r2SCAN predicts that a neutral Al vacancy in ScAl3N4 (Cm) (site 2a at 0.75 0 0.42, Al-rich) has a formation energy of 9.01 eV.
PBEsol+D3 gives neutral H in an interstitial position (H_{i}) in trigonal ordered Rb0.5K1.5NaAs (P3m1, No. 156) (32-site supercell, all Δμ = 0 relative to the elemental phases) (remark: doubtful: it includes the strain energy of another functional's geometry) a formation energy of 0.40 eV.